Computed values

| compound | space group | method | remark | electronic EO coefficient r43^el [pm/V] | electronic EO coefficient r32^el [pm/V] | electronic EO coefficient r22^el [pm/V] | electronic EO coefficient r41^el [pm/V] | electronic EO coefficient r12^el [pm/V] | electronic EO coefficient r52^el [pm/V] |
|---|---|---|---|---|---|---|---|---|---|
| KTbP4O12 | P21 | r²SCAN | signs depend on the cell's orientation | -0.14 | -0.14 | 0.17 | 0.05 | -0.06 | 0.05 |